Calculated properties

compound  symmetry  theory  energy of the lowest unoccupied d state above the CBM (G0W0 from r2SCAN) [eV]
FeBiSr$_{2}$O$_{6}$  C2/m  spin-polarised G0W0 from r2SCAN  0.07